compound & symmetry & functional & real part of the dielectric constant at a wavelength of 633 nm & imaginary part of the dielectric constant at a wavelength of 633 nm \\
\hline
RhPd5In2 & Pbam & r2SCAN & -12 & 26 \\
Zr3InN & C2/m & r2SCAN & 4.0 & 23 \\
TiVB4 & Immm & r2SCAN & -0.06 & 23 \\
La3TiAs5 & P63/mcm & r2SCAN & 7.1 & 17 \\
Ba2Pt6ZnB & R-3m & r2SCAN & 2.5 & 19 \\
HfNbCN & R3m & r2SCAN & -11 & 13 \\
Sr2GaSn2 & C2/m & r2SCAN & 8.6 & 19 \\
Ni2AuGe4 & R-3m & r2SCAN & -3.3 & 25 \\
PaFe3B & Pm-3m & r2SCAN & 15 & 25 \\
ZrCr3Ge2 & P6_3/mmc & r2SCAN & 4.8 & 26 \\
CuAu4 & C2/m & r2SCAN & -9.7 & 5.9 \\
SrNb5O8 & P4/m & r2SCAN & 11 & 11 \\